Computed values

Q: What does DFT-r2SCAN give for Al<sub>3</sub>AuTi<sub>2</sub> (P6<sub>3</sub>/mmc)?
A: The E<sub>form</sub> is -0.5 eV/atom.

Task: estimate the MACE-MPA-0 (machine-learned potential) result for CoSc<sub>4</sub> (I4/m) (remark: without LO-TO splitting).
Answer: highest phonon wavenumber at q = 0 (without LO–TO splitting) 203 1/cm

Task: estimate the DFT-r2SCAN result for Ti<sub>6</sub>Sb<sub>2</sub>P (P-62m).
Answer: closest Ti–P contact distance 2.46 Å and closest Ti–Sb contact distance 2.77 Å

Task: estimate the DFT-r2SCAN result for ScSb<sub>2</sub>Se<sub>2</sub>S<sub>2</sub>Br (C2/m).
Answer: volumetric mass density 4.707 g/cm³, average nearest-neighbor distance ⟨d<sub>NN</sub>⟩ 2.692 Å, lattice parameter along the a axis 12.78 Å, length of lattice vector b 3.812 Å, lattice constant c 9.713 Å and lattice angle β of the conventional cell 118.3 degrees